Calculated properties

## Cu2ZrHf (P4mm)
r2SCAN+SOC results
unit cell volume (4 atoms): 67.88 Å³
volume per atom: 16.97 Å³

## WPd2 (Immm)
EAM (force field) results
unit-cell volume (Z = 2): 96.53 Å³

## Cr2LaSi2 (I4/mmm)
PBEsol results
cell volume V (10 atoms): 172.2 Å³

## LaMn3AlN4 (C2/m)
r2SCAN results
unit-cell volume (72 atoms): 865.4 Å³

## MoTiHf2C4 (C2/m)
PBEsol results
volume of the conventional unit cell (16 atoms): 177.4 Å³

## Ti2MoTe2 (I4/mmm)
r2SCAN+rVV10 results
conventional cell volume (10 atoms): 212.0 Å³
volume per atom: 21.20 Å³

## GePBr7 (R3)
r2SCAN+rVV10 results
unit cell volume (hexagonal axes, Z = 3): 929.6 Å³

## PdAuAg4 (C2/m)
PBEsol results
unit-cell volume: 195.5 Å³
number of formula units Z: 2

## face-centered cubic Zn
r2SCAN+rVV10 results
conventional cell volume (4 atoms): 56.32 Å³

## AsCl5 (P6_3/mmc)
r2SCAN+D3(BJ) results
unit cell volume: 331.2 Å³
number of formula units Z: 2

## Cu6AgIr (P4/mmm)
r2SCAN results
volume of the conventional unit cell (8 atoms): 100.7 Å³

## 6H-ZnS
PBE results
unit cell volume: 242.0 Å³
number of formula units Z: 6
volume per atom: 20.17 Å³

## SnCaSSe (Pmm2)
r2SCAN results
unit cell volume (Z = 1): 103.0 Å³
volume per atom: 25.76 Å³

## Ga2Ru (Fddd)
PBEsol results
volume of the unit cell (Z = 8): 335.0 Å³
volume per atom: 13.96 Å³

## ZrCuY3S7 (P6_3mc)
HSE06 results
cell volume: 514.1 Å³
number of formula units Z: 2

## PdAu5Zn8 (I-4)
r2SCAN results
unit cell volume: 452.2 Å³
number of atoms in the cell: 28
volume per atom: 16.15 Å³

## LaLi6Sb3 (R-3m)
r2SCAN+D4 results
conventional cell volume (hexagonal axes): 622.2 Å³
number of formula units Z: 3
volume per atom: 20.74 Å³

## Bi2CdSr (I4/mmm)
r2SCAN results
volume of the conventional unit cell: 508.6 Å³
number of formula units Z: 4

## NbS (P-6m2)
PBEsol results
unit cell volume (2 atoms): 30.33 Å³
volume per atom: 15.17 Å³

## UCs2Br6 (Fm-3m)
HSE06 results
cell volume (Z = 4): 1472 Å³

## Y4GeTe3 (Cmmm)
r2SCAN+rVV10 results
unit cell volume: 452.6 Å³
number of formula units Z: 2
volume per atom: 28.29 Å³

## YKPo2 (P6_3/mmc)
PBEsol results
unit cell volume (8 atoms): 294.9 Å³

## TcCrFeMnO6 (R3)
r2SCAN+U results
volume of the unit cell (hexagonal axes, Z = 3): 317.1 Å³

## Rb2SeBr4 (I4/mmm)
HSE06 results
unit cell volume: 559.2 Å³
number of atoms in the cell: 14